Compound; Space group; Method; Remark; Result
B2 NiAl; Pm-3m; r2SCAN meta-GGA; -; unit cell volume (2 atoms) 23.43 Å³
NaLuMg(CN2)F4; Pnma; r2SCAN meta-GGA; -; "volume of the conventional unit cell 560.0 Å³; number of atoms in the cell 40; volume per atom 14.00 Å³"
Y3PbB; Pm-3m; r2SCAN meta-GGA; -; "unit cell volume 128.2 Å³; number of formula units Z 1; volume per atom 25.65 Å³"
Ag2Hf2NbPO10; C2; r2SCAN meta-GGA; -; "unit cell volume 454.1 Å³; number of atoms in the cell 32"
PtZnCo7; Imm2; DFT (PBEsol); -; "unit cell volume 202.0 Å³; number of formula units Z 2; volume per atom 11.22 Å³"
NiSi2Se5F; P-1; r2SCAN+rVV10; -; volume of the unit cell (Z = 2) 446.6 Å³
NiPd4In; Cmmm; HISS; doubtful: it relaxed to a cell whose proportions differ from the given one's by over 8%; cell volume V (12 atoms) 182.9 Å³
shirokshinite (KNaMg2Si4O10F2); -; DFT (PBEsol); -; "unit-cell volume 488.8 Å³; number of formula units Z 2; volume per atom 12.22 Å³"
Sn3P2Se6; P-3; TM; -; "unit-cell volume 292.0 Å³; number of atoms in the cell 11; volume per atom 26.54 Å³"
Ca2BeGe2O7; P-421m; r2SCAN meta-GGA; -; "conventional cell volume 294.2 Å³; number of formula units Z 2"
Cu2BiAlSe4; I-42m; HSE06 hybrid DFT; -; cell volume V (Z = 2) 397.8 Å³
Ba3AuI5; Pnma; r2SCAN+rVV10; -; "unit cell volume (36 atoms) 1425 Å³; volume per atom 39.57 Å³"
ZrAuInSn; Pmmm; DFT (PBEsol); -; "unit cell volume 81.26 Å³; number of formula units Z 1"
SmScS3; Pnma; r2SCAN meta-GGA; -; unit cell volume (Z = 4) 437.0 Å³
PrNdW2N6; R3; r2SCANh; -; "volume of the conventional unit cell (hexagonal axes) 380.7 Å³; number of atoms in the cell 30; volume per atom 12.69 Å³"
Sc4Fe3Ru; Im-3m; r2SCAN meta-GGA; doubtful; "unit-cell volume 270.4 Å³; number of atoms in the cell 16"
Nb3WC2N2; P3m1; DFT (PBEsol); -; "unit cell volume 84.02 Å³; number of atoms in the cell 8; volume per atom 10.50 Å³"
Al3PSe3; Pc; r2SCAN meta-GGA; -; unit cell volume (Z = 2) 330.1 Å³
zinc-blende Si0.5Ge0.5; F-43m; DFT (PBE); -; "cell volume V 176.8 Å³; number of atoms in the cell 8; volume per atom 22.10 Å³"
alpha-zirconium; P63/mmc; SevenNet-0 (machine-learned potential); -; volume of the conventional unit cell (2 atoms) 46.95 Å³
ordered W0.5Mo0.5B; I41md; r2SCAN meta-GGA; -; unit-cell volume (16 atoms) 165.0 Å³
Li2MnF4; Pc; DFT (PBE); -; "conventional cell volume 200.1 Å³; number of atoms in the cell 14"
TiNb2Ru3; P4/mmm; r2SCAN+SOC; -; cell volume V (Z = 1) 91.78 Å³
GaB3N3Sb; Pmm2; PBE+D3(BJ); -; "volume of the unit cell 145.7 Å³; number of atoms in the cell 8"
Hf6PtAl2; P-62m; r2SCAN meta-GGA; -; "unit cell volume 180.3 Å³; number of formula units Z 1"
Ca2Be19N14; P1; r2SCANh; -; "volume of the unit cell (Z = 1) 257.6 Å³; volume per atom 7.360 Å³"
BaCuAlSi2; I-4m2; SG4; -; "volume of the unit cell (Z = 2) 191.1 Å³; volume per atom 19.11 Å³"
In8N2As4BiSb; Cm; DFT (PBEsol); -; volume of the conventional unit cell (Z = 2) 845.5 Å³
TiRuFeAl; F-43m; PET-OMat-S (machine-learned potential); -; "unit cell volume 213.1 Å³; number of formula units Z 4"
V6AlSb; Pm-3; DFT (PBEsol); -; "volume of the unit cell 113.6 Å³; number of atoms in the cell 8"
LiCrSe2; P-3m1; TPSS; -; "cell volume 72.44 Å³; number of atoms in the cell 4"
W3Mo2S10; Cm; rVV10; -; "unit cell volume 556.0 Å³; number of formula units Z 2"